Simulation summary

crystal  space group  system  method  result  measured
trigonal Al3PAs2  P3m1  -  r²SCAN  hole effective mass m_h* harmonically averaged over directions 0.304 m₀  -
orthorhombic Cs2SrAu4  Pbam  -  GGA-PBE  theoretical density 6.63 g/cc; decomposition energy ΔE_d (compound minus competing phases) 151 meV per atom; energy of cohesion 2.53 eV/atom; electronic DOS g(E_F) 0.05 per eV per atom  -
Janus SnSSe  P3m1  sheet, 3 layers  SevenNet-0+D3(BJ) (machine-learned potential)  cleaving energy 0.3 J/m²  -
hexagonal PbTaS2  P-6m2  wavelength: 633, thickness: 10  r²SCAN, for the best-conducting or the mean polarisation  energy of the lowest-lying plasmon mode for the most conducting or the mean polarization 19.20 eV  -
rhombohedral SiSe2  R3  -  HSE  calculated band gap 3.4 eV  SiSe2 (phase not stated): band gap = 2.4 eV
rhombohedral MnBi2Se2Te2  R3m  two-dimensional (2D) nanosheet, 1 layer  PBE+D3(BJ)  cleaving energy 0.4 J/m²  -
rhombohedral HgZrF6  R-3  -  r²SCAN  theoretical density 5.13 g/cc; energy of cohesion 4.51 eV/atom  -
α-MgH2  -  (001) face, 13.5 Å film  r²SCAN  surface electron affinity (EA) 1.6 eV  -